r2SCAN predicts that BrClSr in P21/m has a r2SCAN gap without SOC of 5.72 eV. r2SCAN gives MgPb2Te4Zn in Pmmm a D(E) averaged from about 0.2 eV below to about 0.2 eV above EF of 0.181 states/eV per atom.